Simulation summary

Calculations on the (201) surface of Pd5In3 (Pbam) (ending in Pd2In over PdIn) with DFT-r2SCAN yield a work function of 4.58 eV.
Calculations on Be2 Mg1 Se3 (Cc) with DFT-r2SCAN yield a mean electron mass of 0.39 electron masses.
Calculations on YAG (Y3Al5O12) (Ia-3d) (on the r2SCAN structure) with GLLB-SC yield a calculated band gap of 8.21 eV. Measurements on it find an optical gap of 6.4 eV (garnet, single crystal).
With r2SCAN with HSE06 band edges, we obtain for indium on the cadmium site (In_Cd) in Cd1 Se8 Zn7 (F4̄3m) (in the growth limit that most favours this defect) (remark: further charges may be stable) a formation energy with Fermi level at valence band top (charge +1) of -1.35 eV and a formation energy with Fermi level at valence band top (charge 0) of 0.84 eV.
With DFT-r2SCAN, we obtain for Rb6 Se5 Te1 (P31m) an energy of formation of -1.09 eV per atom.
Calculations on tantalum on the hafnium site (Ta_Hf) in Hf1 N5 Ti4 (I4/mmm) (1 in every 5 substituted) with DFT-r2SCAN yield a density of states within about 0.4 eV of the Fermi level of 0.411 states/eV per atom.
With DFT-HSE06, we obtain for O12 Sm6 W1 (R3̄) (remark: 4f levels left out) a calculated band gap of 4.40 eV.
With PET-OMat-S (machine-learned potential), we obtain for Ag1 Al4 La1 S8 (R3m) (remark: without LO-TO splitting) a top optical phonon of 447 cm⁻¹.
With DFT-r2SCAN, we obtain for ZrCrB4 (Cmmm) a mean Bader basin volume (Zr) of 11.7 Å³, a mean Bader basin volume (Cr) of 8.8 Å³ and a mean Bader basin volume (B) of 8.4 Å³.
With r2SCAN+rVV10 with HSE06 band edges, we obtain for the iodine self-interstitial (Iᵢ) in I1 N1 Th1 (P4/nmm) (in the growth limit that most favours this defect) a formation energy with Fermi level at valence band top (charge +1) of 2.18 eV, a formation energy with Fermi level at valence band top (charge 0) of 3.94 eV and a formation energy with Fermi level at valence band top (charge -1) of 6.06 eV.
Calculations on the (101̄4) surface plane of dolomite-type SrSn(BO₃)₂ with DFT-r2SCAN yield a surface energy of 0.86 J/m².
With BEEF-vdW, we obtain for Mo1 S2 Se2 V1 (P6̄m2) (remark: doubtful: it relaxed to a cell whose proportions differ from the given one's by over 8%) an energy of formation of -0.76 eV per atom.